DFT results

Within LDA, Sn substituting for In (site 7 of 8) in In8P4As3Sb (Cm) (1 in 16) (remark: doubtful: it includes the strain energy of another functional's geometry) is found to have a substitution energy E_sub of 0.88 eV.
A Li_Zn center in Rh3Zn (I4/mmm, #139) (1/8 substitution) was studied in r²SCAN+SOC (remark: doubtful: it includes the strain energy of another functional's geometry), where its substitution energy E_sub equals 0.56 eV.
A Ta_Nb center (site 2 of 2) in Ca2Nb3O8 (C2/m, #12) (1/6 substitution) was studied in MACE-MPA-0 (machine-learned potential), where its substitution energy E_sub equals -0.74 eV.
Within SevenNet-0+D3(BJ) (machine-learned potential), a C_N center (next to 4 Sc and 2 Y) in YSc6InN8 (C2/m, #12) (1/16 substitution) is found to have a substitution energy E_sub of 3.59 eV.
A Hg_Zn center in ordered Cd0.75Zn0.25S (R3m, #160) (1/4 substitution) was studied in PBEsol, where its substitution energy E_sub equals 1.03 eV.
Ag substituting for Rh in Sc3Rh2In3 (P-62m) (1 in 6) was studied in MS-PBEl (remark: doubtful: it includes the strain energy of another functional's geometry), where its substitution energy E_sub equals 0.88 eV.
A Hg_In center in In2Ga3As4Sb (F222, #22) (1/6 substitution) was studied in LDA (remark: doubtful: it includes the strain energy of another functional's geometry), where its substitution energy E_sub equals 0.54 eV.
Within optPBE-vdW, a Hg_Au center in Ba2Pd4AuGe3 (P-4m2, #115) (1/4 substitution) (remark: doubtful: it includes the strain energy of another functional's geometry) is found to have a substitution energy E_sub of 0.20 eV.
As substituting for Sn in CaCuSn (Pnma) (1 in 8) was studied in LDA (remark: doubtful: it includes the strain energy of another functional's geometry), where its substitution energy E_sub equals -0.64 eV.
Hf substituting for Ti in TiS3 (P21/m) (1 in 8) was studied in BEEF-vdW, where its substitution energy E_sub equals -0.84 eV.
Within SG4, a P_Sb center (site 1 of 2) in FrRbSb3 (Fmmm, #69) (1/18 substitution) (remark: doubtful: it relaxed to a cell whose proportions differ from the given one's by over 8%) is found to have a substitution energy E_sub of 0.07 eV.
A Se_S center in PtPS (P213, #198) (1/16 substitution) was studied in r²SCAN, where its substitution energy E_sub equals 0.31 eV.
Within r²SCAN, a Sn_In center in Li2AgInCl6 (R3, #146) (1/4 substitution) is found to have a substitution energy E_sub of 1.55 eV.
As substituting for Te (site 1 of 4) in Cd3STe2 (P1) (1 in 8) was studied in PET-OMAD-S (machine-learned potential), where its substitution energy E_sub equals 1.19 eV.
Si substituting for Ge in HfPtGe (Pnma) (1 in 8) was studied in r²SCAN, where its substitution energy E_sub equals -0.64 eV.
An As_Ge center (site 1 of 8) in SnGe8Si3 (P3m1, #156) (1/32 substitution) was studied in MACE-MPA-0 (machine-learned potential), where its substitution energy E_sub equals 0.02 eV.
A Sb_W center in wolframite-type magnesium tungstate (P2/c, #13) (1/4 substitution) was studied in TPSS (remark: doubtful: it includes the strain energy of another functional's geometry), where its substitution energy E_sub equals 4.69 eV.
Within LDA, a Cd_Ag center in CaAgBi (Cmc21, #36) (1/8 substitution) (remark: doubtful: it includes the strain energy of another functional's geometry) is found to have a substitution energy E_sub of 0.63 eV.
A Ca_Ti center in 1T-titanium disulfide (P-3m1, #164) (1/9 substitution) was studied in HSE06 (remark: doubtful: it includes the strain energy of another functional's geometry), where its substitution energy E_sub equals 3.13 eV.
Sn substituting for In (site 1 of 2) in HfTiNi2Cu2In2 (P-4m2) (1 in 8) was studied in SevenNet-l3i5 (machine-learned potential), where its substitution energy E_sub equals -0.24 eV.
Within HSE06, a Cu_Fe center in MnFe2Ni2 (R-3m, #166) (1/14 substitution) (remark: doubtful: it includes the strain energy of another functional's geometry) is found to have a substitution energy E_sub of 0.15 eV.
Within PET-OMat-S (machine-learned potential), an Au_Pt center in SrMgHfPt2 (I-4m2, #119) (1/10 substitution) is found to have a substitution energy E_sub of 0.92 eV.
A Zn_Sn center in Mg9GaSn2 (P4/mmm, #123) (1/8 substitution) was studied in r²SCAN, where its substitution energy E_sub equals 0.69 eV.
An Y_Ca center (15-fold site) in Ca3Cu8Ga3 (P-1, #2) (1/6 substitution) was studied in HSE06, where its substitution energy E_sub equals -0.82 eV.
A Ga_Si center (5-fold site) in Ca2Pd4SnSi3 (P-4m2, #115) (1/12 substitution) was studied in r²SCAN, where its substitution energy E_sub equals 0.14 eV.
Ag substituting for In in Y3Rh3In2 (P63/mcm) (1 in 8) was studied in r²SCAN+D3(BJ) (remark: doubtful: it includes the strain energy of another functional's geometry), where its substitution energy E_sub equals 0.95 eV.
An Au_Cu center in YCu4Al2 (I4/mmm, #139) (1/16 substitution) was studied in optB88-vdW (remark: doubtful: it includes the strain energy of another functional's geometry), where its substitution energy E_sub equals -0.53 eV.
A Ru_Si center in fluorite-type nickel disilicide (1/16 substitution) was studied in rev-vdW-DF2 (remark: doubtful: it includes the strain energy of another functional's geometry), where its substitution energy E_sub equals 0.67 eV.
Within r²SCAN+D3(BJ), a Si_Ga center (next to 1 Au and 4 Te) in AuGaTe2 (P1, #1) (1/8 substitution) is found to have a substitution energy E_sub of 1.30 eV.
A Ba_Sr center (site 1 of 2) in Sr8Sb5Te (I-4, #82) (1/16 substitution) was studied in PBEsol, where its substitution energy E_sub equals 0.03 eV.
In substituting for V in LaVO4 (P21/c) (1 in 4) was studied in PBEsol, where its substitution energy E_sub equals 8.87 eV.
Within PET-OMAD-S (machine-learned potential), a Ga_Sn center (site 1 of 2) in Sn6AsTe3S2 (C2/m, #12) (1/18 substitution) is found to have a substitution energy E_sub of 0.27 eV.